DFT results

With GGA-PBEsol, we obtain for Co2Al3 in I4/mmm a resistivity at 300 K (a) of 16 μΩ cm and a resistivity at 300 K (c) of 84 μΩ cm.

Calculations on Y4ZnTe3 in Cmmm with r²SCAN yield a resistivity at 300 K (a) of 37 μΩ cm, a resistivity at 300 K (b) of 39 μΩ cm and a resistivity at 300 K (c) of 51 μΩ cm.

With r²SCAN, we obtain for Pt2Sn3 in P63/mmc a resistivity at 300 K (a) of 12 μΩ cm and a resistivity at 300 K (c) of 30 μΩ cm.

Calculations on orthorhombic FeNiPt4 in Cmmm with GGA-PBEsol yield a resistivity at 300 K (a) of 4.1 μΩ cm, a resistivity at 300 K (b) of 5.7 μΩ cm and a resistivity at 300 K (c) of 4.7 μΩ cm.

Calculations on tetragonal HfTaN in P4/nmm with r²SCAN yield a resistivity at 300 K (a) of 25 μΩ cm and a resistivity at 300 K (c) of 32 μΩ cm.

Calculations on orthorhombic La2Mg4RhAg in Amm2 with r²SCAN yield a resistivity at 300 K (a) of 54 μΩ cm, a resistivity at 300 K (b) of 30 μΩ cm and a resistivity at 300 K (c) of 95 μΩ cm.

Calculations on Hf2S in P-3m1 with r²SCAN yield a resistivity at 300 K (a) of 30 μΩ cm and a resistivity at 300 K (c) of 15 μΩ cm.

Calculations on tetragonal La2Au3GaAl4 in P-4m2 with PBEsol + SOC yield a resistivity at 300 K (a) of 18 μΩ cm and a resistivity at 300 K (c) of 56 μΩ cm.

With r²SCAN, we obtain for orthorhombic La4Ni2Rh in Fdd2 a resistivity at 300 K (a) of 370 μΩ cm, a resistivity at 300 K (b) of 280 μΩ cm and a resistivity at 300 K (c) of 360 μΩ cm.